Yb8Si11 (ytterbium silicide) (Imm2) / r²SCAN / volume of the conventional unit cell: 776.0 Å³ / number of formula units Z: 2
GaAl2NP2 (I-4m2) / PBE / volume of the conventional unit cell (Z = 2): 200.9 Å³
Ag2HgSiS4 (Pmn21) / PET-OMat-S (machine-learned potential) / volume of the conventional unit cell (Z = 2): 367.8 Å³
CsK2VSe4 (cesium potassium vanadium selenide) (Pnma) / r2SCAN+rVV10 / volume of the conventional unit cell: 1029 Å³ / number of atoms in the cell: 32 / volume per atom: 32.15 Å³
TiRh intermetallic (P4/mmm) / PBEsol / volume of the conventional unit cell (2 atoms): 28.91 Å³
Ta3Si5C8 (P3m1) / r²SCAN / volume of the conventional unit cell (Z = 1): 189.4 Å³ / volume per atom: 11.84 Å³
La3Ir2O (C2/c) / r²SCAN / volume of the conventional unit cell: 570.7 Å³ / number of atoms in the cell: 24 / volume per atom: 23.78 Å³
Ta2Nb2NiPd (P4mm) / r²SCAN / volume of the conventional unit cell: 97.15 Å³ / number of formula units Z: 1
Sc2GaAlO6 (R3) / MACE-MPA-0 (machine-learned potential) / volume of the conventional unit cell (hexagonal axes): 319.1 Å³ / number of atoms in the cell: 30 / volume per atom: 10.64 Å³
C15 LaAl2 / r2SCAN+rVV10 / volume of the conventional unit cell: 533.1 Å³ / number of atoms in the cell: 24
ZnCd4S2Te3 (R3m) / PBEsol / volume of the conventional unit cell (hexagonal axes): 867.7 Å³ / number of formula units Z: 3
Zr2Ti2CuAg (Pm) / r²SCAN / volume of the conventional unit cell: 109.6 Å³ / number of formula units Z: 1